AgNi2Sc8 (space group C2/m) / r2SCAN / C11: 99.4 GPa / C12: 48.4 GPa / C13: 57.3 GPa / C22: 115 GPa / C23: 51.1 GPa / C33: 88.5 GPa
PtLa3NTe (space group P21/m) / r2SCAN+rVV10 / C11: 63.6 GPa / C12: 36.4 GPa / C13: 27.3 GPa / C22: 94.0 GPa / C23: 24.8 GPa / C33: 66.2 GPa